First-principles data

Task: estimate the LDA result for In2Ag (Fm-3m, cubic).
Answer: cell volume 269.1 Å³ and number of formula units Z 4

Task: estimate the PBE result for Ga2CoZr6 (P-62m, hexagonal).
Answer: cell volume (Z = 1) 179.1 Å³ and volume per atom 19.90 Å³

Q: What does PET-MAD-S 1.6 (machine-learned potential) give for B2 AuCd (Pm-3m)?
A: The cell volume is 37.67 Å³ and the number of formula units Z is 1.

Q: What does HSE06 give for CuLaY (Cmcm, orthorhombic)?
A: The cell volume (Z = 4) is 343.0 Å³.